Simulation summary

1. Sr6CdHf(BO3)6 [R-3, #148], at T = 600 K: r²SCAN frequency below which heat is carried in 100 nm grains (50%) 48 cm-1, frequency below which heat is carried in 100 nm grains (90%) 175 cm-1
2. NdYIn2Al4 [P4/mmm, #123]: MACE-MPA-0 (machine-learned potential) bulk modulus 62 GPa
3. CsRbLa2Th2Ti2O12 [P-4, #81]: r²SCAN formation energy -3.4 eV/atom
4. indium telluride chloride (100) [P2_1/c, #14], terminated by TeCl over In: r2SCAN+rVV10 outer atoms move out from slab middle (Te) -0.07 Å, outer atoms move out from slab middle (Cl) 0.03 Å
5. Cs2CuAmBr6 [Fm-3m, #225]: r2SCAN+rVV10 site moments (Cu) -0.20 μB, site moments (Am) 6.06 μB, site moments (Br) -0.03 μB
6. copper(II) tantalate [P4_2/mnm, #136]: r2SCAN+U+rVV10 largest atomic moment 0.77 μB, magnetisation 0.00 T, lead of parallel spins over the best other order -9 meV per magnetic atom
7. chalcopyrite BeSnAs$_2$, Er substituting for Sn: r2SCAN with HSE06 band edges (remark: 4f levels left out) transition level above valence band (0/-1) 0.03 eV, transition level below conduction band (0/-1) 1.31 eV
8. K2LiLuCl6 [Fm-3m, #225]: r2SCAN + SOC valence spin splitting 0.00 meV, valence spin splitting coefficient α 0.00 eV Å, conduction spin splitting 0.00 meV, conduction spin splitting coefficient α 0.00 eV Å